First-principles data

Formula; Theory; Interfacial distance [angstrom]
CaWO4(001) covered by Ir(111); r²SCAN+rVV10; 2.28
WSi2(001) covered by Ir(111); r²SCAN+rVV10; 1.82
Ir(111) on Al2O3(100) (β-gallia structure); r²SCAN+rVV10; 2.55
Al3Sc(111) on Si3N4(10−10) (β-silicon nitride structure); r²SCAN+rVV10; 1.90
Pt(111) on NaCl(110) (rock salt structure); r²SCAN+rVV10; 2.63
NiAl(110) on SiC(11−20) (4H structure); r²SCAN+rVV10; 1.94
4H-type SiC(11−20) covered by Al3Sc(111); r²SCAN+rVV10; 1.98
Ta(110) on MgF2(101) (rutile structure); r²SCAN+rVV10; 2.25